Compound, Space group, Case, Method, Remark, Result
glassy Te45Sb25Se25As5, -, -, r²SCAN+rVV10, a learned potential made the glass, mass density (ρ) 5.52 g/cc
C12H6O2S2, "P21/c, #14", -, r²SCAN+rVV10, -, Vzz(O) 14.3 ×10²¹ V/m²; EFG asymmetry parameter η at the O site 0.33; magnitude of the O quadrupole coupling constant 8.82 MHz; frequency of the uppermost O NQR line 2.59 MHz; Vzz(S) 18.8 ×10²¹ V/m²; EFG asymmetry parameter η at the S site 0.85
Fe2AlO4 spinel, "Fd-3m, #227", -, r2SCAN, -, computed Eg (insulating spin channel) 3.52 eV
C14H14BrFO, "P1, #1", -, r²SCAN+rVV10, -, stiffness coefficient c24 0.4 GPa; stiffness coefficient c25 -0.7 GPa; stiffness coefficient c26 7.8 GPa; stiffness coefficient c34 -1.5 GPa; stiffness coefficient c35 -1.0 GPa; stiffness coefficient c36 -0.8 GPa
indium chromium vanadium oxide (In2CrVO6), "R3, #146", calculated at 600 K, r²SCAN+U, -, lattice contribution to the thermal conductivity parallel to a 4.9 W/(m K); phonon thermal conductivity along b 4.9 W/(m K); lattice part of the thermal conductivity along c 5.0 W/(m K)
Ca2SnI6, P-31m, at 300 K, r²SCAN+rVV10, -, lattice thermal conductivity κL 0.96 W/(m K); isotopically pure κph 0.97 W/(m K); κL at 100 nm grain size 0.79 W/(m K); thermal diffusivity of the lattice 0.96 mm²/s; ρc_v 1.00 MJ/(m³ K); heat-capacity-weighted anharmonic linewidth-to-frequency ratio in percent 2.8
SrGeAs2, "I-42d, #122", -, r²SCAN+rVV10, -, Ge–As nearest-neighbor distance 2.41 Å; Sr–As nearest-neighbor distance 3.14 Å
lead chromium zirconium oxide (Pb7CrZr8O24), "P1, #1", -, B3LYP, -, computed Eg 3.6 eV